Simulation summary

Formula & Space group & Theory & Result \\
\hline
rhombohedral silver fulminate (AgNCO) & - & GGA-PBEsol & unit-cell volume (hexagonal axes) 1203 Å³; number of atoms in the cell 72 \\
Ca1 Mg1 Zn1 & P-62m & r²SCAN & unit-cell volume 219.8 Å³; number of formula units Z 3 \\
Al3 Ga2 N6 Sc1 & P3m1 & r²SCAN & unit-cell volume 136.5 Å³; number of formula units Z 1 \\
Rh4 Ru5 & I4/mmm & GGA-PBEsol & unit-cell volume (18 atoms) 241.2 Å³ \\
LiNbO3-type zinc metastannate & - & rigid-ion Morse (force field) & unit-cell volume (hexagonal axes) 330.8 Å³; number of atoms in the cell 30 \\
lithium aluminate & I4_1/amd & MACE-MPA-0 (machine-learned potential) & unit-cell volume 129.4 Å³; number of formula units Z 4; volume per atom 8.088 Å³ \\
Al1 Ba1 Zn2 & R-3m & AM05 & unit-cell volume (hexagonal axes) 293.1 Å³; number of formula units Z 3 \\
Li1 Ni16 Sr2 & R3m & r²SCAN & unit-cell volume (hexagonal axes, 57 atoms) 734.2 Å³ \\